Computed values

Compound; Symmetry; Functional; Number of 5d electrons per iridium atom in filled states; Mean energy of the filled iridium 5d states measured from the Fermi level [eV]; Number of 2p electrons per boron atom in filled states; Mean energy of the filled boron 2p states measured from the Fermi level [eV]
La2Rh4IrB4; Fmmm; DFT (r2SCAN); 7.8; -3.89; 2.4; -4.38